Simulation summary

According to r2SCAN, YVO3 (Pnma) has a cell volume V (20 atoms) of 223.2 Å³ and a volume per atom of 11.16 Å³.

According to SevenNet-l3i5 (machine-learned potential), Co3NiSi8 (Pmmm) has a unit cell volume of 154.5 Å³ and a number of atoms in the cell of 12.

At the rVV10 level, Hf2Sn3S10 (#164) shows a unit cell volume (Z = 1) of 349.2 Å³.

At the r2SCAN level, KFe2S3 (Cmcm) shows a unit cell volume of 552.2 Å³ and a number of atoms in the cell of 24.

According to BLYP+D3(BJ), C2F4 (#14) has a cell volume of 146.9 Å³, a number of atoms in the cell of 12 and a volume per atom of 12.24 Å³.

At the r2SCAN+D3(BJ)-ATM level, Ti3Ru3Ir2PtSn3 (#44) shows a volume of the conventional unit cell (24 atoms) of 373.7 Å³.

At the SevenNet-l3i5 (machine-learned potential) level, Mo2TaC2N (P-3m1) shows a unit cell volume (Z = 1) of 64.74 Å³ and a volume per atom of 10.79 Å³.

At the r2SCAN level, SrMgCuZn2 (#44) shows a volume of the conventional unit cell (10 atoms) of 209.4 Å³.

At the r2SCAN level, La2YRh4Sb3 (#115) shows a conventional cell volume (10 atoms) of 223.5 Å³.

According to r2SCAN, CaNd3Te4 (#65) has a volume of the conventional unit cell of 513.4 Å³, a number of atoms in the cell of 16 and a volume per atom of 32.09 Å³.

According to PBE, AgAl (#65) has a unit cell volume (Z = 2) of 69.14 Å³ and a volume per atom of 17.29 Å³.

At the r2SCAN+rVV10 level, ScAsTe (P4/nmm) shows a unit cell volume of 132.4 Å³ and a number of formula units Z of 2.

At the PBE+D3 level, AlCu (P4/mmm) shows a unit-cell volume of 25.75 Å³ and a number of atoms in the cell of 2.

According to PBE, Cr2Te3 (#148) has a unit cell volume (hexagonal axes, Z = 6) of 759.2 Å³.

According to PBEsol, YSc2Al2N5 (#12) has a cell volume V of 430.2 Å³, a number of formula units Z of 4 and a volume per atom of 10.75 Å³.

At the PET-OMat-S (machine-learned potential) level, Rh2ZnB (P21/m) shows a cell volume (Z = 2) of 97.35 Å³.

According to TM, YTiNO2 (#24) has a unit cell volume of 231.0 Å³ and a number of formula units Z of 4.

At the PBEsol level, Hf2Zr3Ga3 (#193) shows a unit cell volume of 312.2 Å³ and a number of formula units Z of 2.

According to PET-MAD-S 1.6 (machine-learned potential), Mg5Zn (#155) has a cell volume V (hexagonal axes) of 374.8 Å³ and a number of formula units Z of 3.

According to PBEsol, Sc5PtAu4 (#123) has a unit cell volume (10 atoms) of 185.8 Å³.

According to SevenNet-l3i5 (machine-learned potential), BaSrRu2O6 (P4/mmm) has a unit cell volume of 130.3 Å³ and a number of formula units Z of 1.

According to PET-MAD-S 1.6 (machine-learned potential), W4PdSi5 (P4/mmm) has a unit cell volume of 139.6 Å³, a number of formula units Z of 1 and a volume per atom of 13.96 Å³.

According to PBEsol, Cs2AuCuTe2 (#12) has a volume of the conventional unit cell (12 atoms) of 502.2 Å³ and a volume per atom of 41.85 Å³.

According to EAM (force field), Fe3Co2Ni (#65) (remark: doubtful: it relaxed to a cell whose proportions differ from the given one's by over 8%) has a conventional cell volume (Z = 2) of 137.1 Å³.

At the r2SCAN level, Ag9Li (#123) shows a unit cell volume of 170.2 Å³, a number of atoms in the cell of 10 and a volume per atom of 17.02 Å³.

At the r2SCAN+rVV10 level, Cs7Ga9S16 (#3) shows a volume of the conventional unit cell (Z = 1) of 950.1 Å³.

At the PET-OMAD-S (machine-learned potential) level, Mg5La6Ag (#65) (remark: doubtful: it relaxed to a cell whose proportions differ from the given one's by over 8%) shows a conventional cell volume of 701.5 Å³, a number of atoms in the cell of 24 and a volume per atom of 29.23 Å³.

At the r2SCAN level, LaPd4Zn (#216) shows a volume of the conventional unit cell of 435.7 Å³ and a number of atoms in the cell of 24.

According to PBEsol, TaMoN2 (#123) has a unit-cell volume of 40.80 Å³ and a number of formula units Z of 1.

At the r2SCAN level, SrIr2 (#227) shows a unit cell volume of 456.2 Å³, a number of formula units Z of 8 and a volume per atom of 19.01 Å³.

According to r2SCAN+D3(BJ)-ATM, Ti2RhSi2 (P4/mbm) has a volume of the unit cell (10 atoms) of 143.8 Å³ and a volume per atom of 14.38 Å³.

According to PBEsol, Cs2NiH4 (#139) has a cell volume (14 atoms) of 308.1 Å³.